DFT results

Within r²SCAN, Pd5Te2 [C2/m] is found to have an enthalpy of formation of -0.3 eV atom⁻¹.

Within r²SCAN, tetragonal GaBa5 [P4/mmm] is found to have an enthalpy of formation of -0.1 eV atom⁻¹.

Within GGA-PBEsol, orthorhombic Au3AgSr4P2Sb2 [Imm2] is found to have an enthalpy of formation of -0.8 eV atom⁻¹.

Within r2SCAN+rVV10, cubic CeBaAsP [F-43m] is found to have an enthalpy of formation of -1.5 eV atom⁻¹.

monoclinic Ga2Fe2Y2C [C2/m] was studied in r²SCAN, where its enthalpy of formation equals -0.5 eV atom⁻¹.

Within HSEsol, tetragonal SnAlLiSe4 [I-4] is found to have an enthalpy of formation of -0.9 eV atom⁻¹.

RbCoF3 [Pm-3m] was studied in r2SCAN+U, where its enthalpy of formation equals -2.7 eV atom⁻¹.

hexagonal InMo2C [P6_3/mmc] was studied in r²SCAN, where its enthalpy of formation equals 0.0 eV atom⁻¹.

LuRu2GaC [Cmcm] was studied in vdW-DF2 (remark: doubtful: it includes the strain energy of another functional's geometry), where its enthalpy of formation equals -0.2 eV atom⁻¹.

monoclinic PuZnBaO5 [C2/c] was studied in r²SCAN, where its enthalpy of formation equals -2.6 eV atom⁻¹.

Within r²SCAN, monoclinic GaZn2Sr2 [C2/c] is found to have an enthalpy of formation of -0.3 eV atom⁻¹.

Within r2SCAN+rVV10, monoclinic C16H13N3O5 [P2_1] is found to have an enthalpy of formation of 0.0 eV atom⁻¹.

Within r2SCAN+rVV10, tetragonal CdSb2 [I4_1/amd] is found to have an enthalpy of formation of 0.0 eV atom⁻¹.

Within r²SCAN, orthorhombic GaCu3 [Imm2] is found to have an enthalpy of formation of -0.1 eV atom⁻¹.

Within HSE06, orthorhombic Ca2Pd4SiGeBi2 [Amm2] is found to have an enthalpy of formation of -0.7 eV atom⁻¹.

Within r2SCAN+rVV10, Ac4PoTe5 [P21/c] is found to have an enthalpy of formation of -1.9 eV atom⁻¹.